Within HSEsol, Al2SnO5 [Cm, monoclinic] is found to have a ΔHf of -2.6 eV per atom. Ge2TeSe2 [Cc, monoclinic] was studied in r2SCAN+rVV10, where its ΔHf equals -0.1 eV per atom. Within r²SCAN, V8Cr2Ir [C2/m, monoclinic] is found to have a ΔHf of -0.2 eV per atom. SbAlPAs [R3m, rhombohedral] was studied in vdW-DF-C09, where its ΔHf equals 0.1 eV per atom. Within r²SCAN, BaPtZn3 [Cmcm] is found to have a ΔHf of -0.5 eV per atom. Within r2SCAN+U, Mn2VO4(OH) [Pnma] is found to have a ΔHf of -2.1 eV per atom. HfZrGe4 [Amm2, orthorhombic] ((1,1) superlattice) was studied in r²SCAN, where its ΔHf equals -0.6 eV per atom. V6SiC3 [P21/m, monoclinic] was studied in GGA-PBEsol, where its ΔHf equals -0.5 eV per atom. KMoCl6 [C2/c] was studied in r2SCAN+U+rVV10, where its ΔHf equals -1.3 eV per atom. Within r²SCAN, Mg2AgAl3 [P63/mmc, hexagonal] is found to have a ΔHf of -0.1 eV per atom. Pd2TlTe [Pbcm] was studied in r2SCAN+rVV10, where its ΔHf equals -0.3 eV per atom. Cs3WO8 [I-42m, tetragonal] was studied in GGA-PBEsol, where its ΔHf equals -1.2 eV per atom. Within SCAN, AlB2-type vanadium diboride [P6/mmm, hexagonal] is found to have a ΔHf of -0.7 eV per atom. In experiments on VB2 (P6/mmm), the formation enthalpy is -203.8 kJ/mol (hexagonal, 298 K). Within r²SCAN, Li4TiMo12S16 [P-1] is found to have a ΔHf of -1.0 eV per atom. HgMn6Te7 [I-4m2, tetragonal] was studied in r²SCAN, where its ΔHf equals -0.5 eV per atom. AsSeI [P21/c, monoclinic] was studied in HSE06+D3, where its ΔHf equals -0.2 eV per atom. Within r²SCAN, Y4In3Ga [P4/mmm] is found to have a ΔHf of -0.6 eV per atom. Within HSE, MgZnSe2 [Cm] is found to have a ΔHf of -1.1 eV per atom. Within GGA-PBEsol, PdAgAuSe [Amm2, orthorhombic] ((1,1) superlattice) is found to have a ΔHf of 0.0 eV per atom. CsRb3Tl2Ag2Te4 [Pm] was studied in HSE, where its ΔHf equals -0.7 eV per atom. Within MS-B86bl, HfZrMoIr [P4mm, tetragonal] is found to have a ΔHf of -0.5 eV per atom. Ta4CoP [I422, tetragonal] was studied in HSE, where its ΔHf equals -0.6 eV per atom. Al5Ge3 [P1, triclinic] was studied in GGA-PBEsol, where its ΔHf equals 0.1 eV per atom. Within r²SCAN, zincblende SnGe is found to have a ΔHf of 0.0 eV per atom.